With r2SCAN, we obtain for tetragonal Sc3TiPt12 (P4/mmm, No. 123) an unscreened intraband plasma energy of 4.00 eV, a lowest bare plasma energy over all polarisations of 3.76 eV, a lowest plasmon excitation energy of 11.61 eV, a percentage of solar radiation absorbed by an opaque slab of 42 %, a T_vis of a 10 nm film of 11 % and a width of the hyperbolic frequency range of 0.00 eV.
With rVV10, we obtain for BrF5 (Cmc21) (at 1.5 GPa) a frequency of the lowest Γ-point optical mode (negative values denote imaginary frequencies) of -50.85 cm-1.
With r2SCAN, we obtain for hexagonal La3Au2In3 (P-62m, No. 189) a width of the hyperbolic frequency range of 0.00 eV and an average interband ε₂ between 800 and 2500 nm of 44.
Calculations on triclinic HfSn15H64 (P1, No. 1) with rev-vdW-DF2 yield a density ρ of 2.69 g/cm^3 and a decomposition energy ΔEd (compound minus competing phases) of 289 meV atom⁻¹.
With r2SCAN, we obtain for monoclinic Sc6NbAl3 (P21/m, No. 11) a theoretical band gap of 0.00 eV.
With r2SCAN, we obtain for ceria (CeO2) (Fm-3m) (+0.75% uniaxial strain along [001]) a density ρ of 7.091 g/cm^3, a ⟨dNN⟩ of 2.357 angstrom, a min. Ce–1NN distance of 2.357 angstrom, a longest center-to-vertex distance in the Ce coordination polyhedron of 2.357 angstrom and an average strain perpendicular to the loading direction of -0.167 %. As measured, unstrained CeO2 (Fm-3m) has a density of 7.3 g/cm³ (given as specific gravity).
Calculations on antisite Te on the Bi sublattice in smirnite (Bi2O2(TeO3)) (4c position, (x, y, z) = (0.12, 0.25, 0), growth chemical potentials minimizing the defect's E_form) with r2SCAN+rVV10 with HSE06 band edges (remark: further charges may be stable) yield a defect formation energy E^f for a mid-gap Fermi level of -0.40 eV.
Calculations on trigonal TlMgAsI6 (P312, No. 149) with r2SCAN+rVV10 yield an E_above_hull of 49 meV atom⁻¹, a cohesive energy Ec of 2.38 eV/atom, a density ρ of 5.00 g/cm^3 and a SOC-corrected formation energy of -0.583 eV/atom.
Calculations on tetragonal LaScOSe2 (P4/nmm, No. 129) with r2SCAN yield a ΔHf of -2.67 eV/atom.
Calculations on chalcopyrite copper thiogallate with r2SCAN yield a Fröhlich-model mass m* of valence-band holes of 0.72 m_e and a Fröhlich effective mass for electrons of 0.18 m_e.
Calculations on In0.63Zn0.22Hf0.08Sn0.07Ox glass with r2SCAN+rVV10 (remark: a learned potential made the glass) yield a density ρ of 6.930 g/cm^3, an elastic modulus of 114.032 GPa, an average cation coordination number of 5.413, a mean bond length ⟨d⟩ of 2.119 angstrom and a ΔEf of -1.932 eV/atom.
With r2SCAN+U, we obtain for triclinic La2CoO5 (P1, No. 1) a ΔHf of -2.71 eV/atom.